| Crystal | Space group | Case | Theory | Remark | Result | measured |
|---|---|---|---|---|---|---|
| Y₅Mg₃ | P4/mmm, no. 123 | - | r2SCAN | - | max. atomic-sphere spin moment ms 0.29 Bohr magnetons | - |
| P4/mmm TlAlF4(001) on P4/nmm SnO(001) | - | - | r2SCAN+rVV10 | - | work of separation (WoS) 0.19 J/m2; shortest interfacial contact distance 3.77 Å; interfacial dipole -0.07 eV | - |
| Sc₃Mg₃CuGe₂ | P6̄2m, no. 189 | - | r2SCAN | - | imaginary part of the dielectric constant due to interband transitions at 3 eV 11; imaginary part of the dielectric constant due to interband transitions at 5 eV 8.0 | - |
| Ba2Cu2O5 | Pna21 | - | r2SCAN shifted to the HSE06 gap | - | computed energy difference ΔE (absorption onset minus band gap) 0.15 eV; direct absorption onset at α = 10 μm⁻¹ 2.79 eV; 589 nm absorption coefficient due to k-conserving transitions 0.00 per μm; photovoltaic efficiency limit of a 0.5 μm film from direct optical transitions 8.1 % | - |
| ordered Cs₀.₅Rb₀.₅NaTiO₃ | Amm2, no. 38 | ε_[100] = +2.4%, uniaxial | MACE-MPA-0 (machine-learned potential) | - | average volume per atom 16.3 A^3/atom | - |
| Nb2PtTe6 | C2/m | (20-1) surface | RPBE | - | RPBE ΔE_ads(*O) 1.625 eV; ΔE_ads(OOH) at the RPBE level 4.38 eV; ΔE_O* − ΔE_OOH* from RPBE -2.76 eV | - |
| perovskite KNiF₃ | Pm3̄m, no. 221 | +0.75% (001) biaxial strain | r2SCAN | - | theoretical density 3.991 g cm⁻³; mean distance to the closest neighbouring atom 2.166 Å; shortest K–neighbor distance in the first coordination shell 2.829 Å; distance from potassium to the furthest atom in its first coordination sphere 2.845 Å; out-of-plane strain normal to (001) -0.411 % | unstrained KNiF3 (perovskite, Pm-3m): density = 3.99 g/cm³ |
| CuP₄N₇ | Pmn2₁, no. 31 | hole carriers | r2SCAN with spin–orbit coupling | - | (S²σ/τ)_max at T = 300 K 19 ×10¹⁰ W/(m K² s); (S²σ/τ)_max at T = 600 K 23 ×10¹⁰ W/(m K² s); (S²σ/τ)_max at T = 900 K 21 ×10¹⁰ W/(m K² s) | - |
| Co2PdTe3 | P21/m | - | r2SCAN+rVV10 | - | Vzz(Pd) -4.59 ×10²¹ V/m²; Pd-site field-gradient asymmetry parameter 0.03; Pd quadrupolar coupling constant CQ (absolute value) 73.2 MHz; highest-frequency Pd NQR line 22.0 MHz | - |
| MoFeRhPt | I4̄m2, no. 119 | - | r2SCAN with spin–orbit coupling | - | orbital magnetic moment of platinum with spins along c 0.013 Bohr magnetons | - |
| In₀.₄₃₇₅Ga₀.₅₆₂₅P₀.₃₁₂₅Sb₀.₆₈₇₅/GaSb heterostructure grown on GaSb(001) | - | - | HSE06 with spin–orbit coupling | - | VBM of the first layer relative to the second layer -0.114 eV; computed band gap of the second layer 0.589 eV | - |
| CuInSn₂SiN₄ | Pc, no. 7 | - | r2SCAN+rVV10 | - | average volume per atom 15.1 A^3/atom | - |
| BiGaF₈ | C2/m, no. 12 | - | r2SCAN+rVV10 | - | enthalpy of formation -2.34 eV/atom | - |
| ZnTiSiO₅ | Cc, no. 9 | - | r2SCAN | without LO-TO splitting | highest optical phonon frequency at Γ 1017 cm⁻¹ | - |
| Sr₃ZnRhO₆ | R3̄c, no. 167 | (101̄1) face, O-terminated, with SrZn beneath | r2SCAN | - | WF 3.74 eV | - |
| RhZn₅ | Immm, no. 71 | - | r2SCAN | - | elastic tensor component C44 42.1 GPa; elastic tensor component C55 60.1 GPa; elastic tensor component C66 47.0 GPa | - |